| Compound | Space group | Case | Theory | γ_surf [J/m²] |
|---|---|---|---|---|
| cesium chromate(100) slab | Pnma | top layer Cs, then O | DFT-r2SCAN | 0.3 |
| Rh8Zn5B4 (rhodium zinc boride) | Cmmm | (010) slab | DFT-r2SCAN | 1.8 |